Computed values

HSE06 predicts that a (10-10)-oriented surface of Ti<sub>5</sub>Si (titanium silicide) (R32) (4.3 Å thin film) has a workfunction of 3.85 eV.
HSE06 gives CaGdCuTe<sub>3</sub> (calcium gadolinium copper telluride) (Cmcm) a theoretical energy band gap of 1.08 eV.